DFT results

Crystal & Space group & Method & Result \\
\hline
CdCN2 & R-3m & r²SCAN & cell volume V (hexagonal axes) 158.5 Å³; number of atoms in the cell 12; volume per atom 13.21 Å³ \\
trigonal AlGa$_{5}$P$_{6}$ (aluminum gallium phosphide) & P31m & PET-OMat-S (machine-learned potential) & unit-cell volume 250.8 Å³; number of atoms in the cell 12 \\